Calculated properties

* orthorhombic CuAc<sub>2</sub>LaS<sub>5</sub> (Cmc2<sub>1</sub>): r2SCAN meta-GGA volume per atom 24.6 Å³/atom
* Si(100) with a SrSi overlayer, with segregated In: r2SCAN with HSE06 band edges (remark: this method failed its lab check) barrier height Φ<sub>Bn</sub> 0.36 eV, barrier height Φ<sub>Bp</sub> 0.76 eV
* monoclinic Cu<sub>4</sub>Ce<sub>4</sub>Cs<sub>2</sub>S<sub>9</sub> (C2/m): r2SCAN meta-GGA electric field gradient V<sub>zz</sub> at Cs 6.63 ×10²¹ V/m², EFG asymmetry parameter η at the Cs site 0.87, Cs NQCC (absolute value) 0.549 MHz, highest zero-field quadrupole resonance frequency of the Cs nuclei 0.108 MHz
* luzonite Ga<sub>0.75</sub>Al<sub>0.25</sub>As (P-43m): r2SCAN meta-GGA number of 4s electrons per gallium atom in filled states 1.1, Ga 4s-band center vs. VBM (occupied states) -6.88 eV, number of 4p electrons per gallium atom in filled states 1.8, number of 3p electrons per aluminum atom in filled states 1.7, number of 4s electrons per arsenic atom in filled states 1.4, As 4s-band center vs. VBM (occupied states) -10.93 eV
* tetragonal Mn<sub>2</sub>VNb<sub>3</sub> (P4/mmm): r2SCAN meta-GGA optical absorption per unit volume of a small spherical particle in water between 400 and 700 nm 9.0 μm²/μm³, optical absorption per unit volume of a small spherical particle in water between 700 and 1350 nm 3.7 μm²/μm³
* triclinic Ba<sub>2</sub>P<sub>2</sub>TeO<sub>9</sub> (P-1), vacant oxygen site, Wyckoff 2i, x = 0.47, y = 0.7, z = 0.81, growth conditions giving the defect its lowest formation energy: r2SCAN with HSE06 band edges (remark: further charges may be stable) formation energy at the VBM for charge state +2 -2.71 eV, formation energy at the VBM for charge state +1 -0.07 eV, formation energy at the VBM for charge state 0 2.52 eV
* orthorhombic K<sub>2</sub>GeF<sub>4</sub> (Cmcm): r2SCAN meta-GGA E<sub>hull</sub> 82 meV per atom, E<sub>coh</sub> 3.98 eV/atom, theoretical density 2.87 g/cc
* hexagonal CuHf<sub>4</sub>C<sub>3</sub> (P6<sub>3</sub>/mmc): r2SCAN meta-GGA average partial charge on hafnium by Bader partitioning 1.89 e, average partial charge on copper by Bader partitioning -1.20 e, average partial charge on carbon by Bader partitioning -2.12 e
* Ba3Y (Cmmm): r2SCAN+SOC near-Fermi-level density of states (DOS, window half-width ≈ 0.2 eV) 1.234 states/eV per atom, mean Fermi velocity ⟨v<sub>F</sub>⟩ 2.492 10⁵ m/s
* tetragonal AgLiB<sub>2</sub>Se<sub>4</sub> (I-4): r2SCAN meta-GGA lowest zone-center optical phonon frequency (negative if imaginary) 57.77 cm-1
* hexagonal AgZr<sub>4</sub>C<sub>3</sub> (P6<sub>3</sub>/mmc): r2SCAN meta-GGA orbital-resolved DOS at E<sub>F</sub> for Zr 4d (eV⁻¹ per Zr atom) 0.55, orbital-resolved DOS at E<sub>F</sub> for Ag 4d (eV⁻¹ per Ag atom) 0.062, orbital-resolved DOS at E<sub>F</sub> for C 2p (eV⁻¹ per C atom) 0.075
* (101) tetragonal Ag<sub>2</sub>BaGe<sub>2</sub> surface (I4/mmm), outermost layer a half-occupied layer of Ba, subsurface Ag: r2SCAN meta-GGA E<sub>vac</sub> − E<sub>F</sub> 2.35 eV
* orthorhombic NiLuC<sub>2</sub> (Amm2): r2SCAN meta-GGA number of 5d electrons per lutetium atom in filled states 2.1, centre of gravity of the occupied Lu 5d states with respect to the Fermi energy -4.62 eV, number of 4f electrons per lutetium atom in filled states 14, centre of gravity of the occupied Lu 4f states with respect to the Fermi energy -5.17 eV, number of 3d electrons per nickel atom in filled states 8.7, centre of gravity of the occupied Ni 3d states with respect to the Fermi energy -3.06 eV
* Ni2GeO4 (Fd-3m), (100) surface, ending in half a plane of Ni2O4 over Ge: r2SCAN+U specific surface energy 1.66 J/m²
* cuprorivaite (calcium copper silicate): r2SCAN and HSE06 maximum polar-mode LO frequency ω<sub>LO</sub> 1296 cm-1
* monoclinic Fe<sub>3</sub>MnMo<sub>4</sub>Si<sub>4</sub> (Pm): r2SCAN meta-GGA bulk elastic modulus 203 GPa